Simulation summary

r2SCAN run on Sr2ScNi9 in R-3m, #166 finished: E_f = -0.05 eV atom⁻¹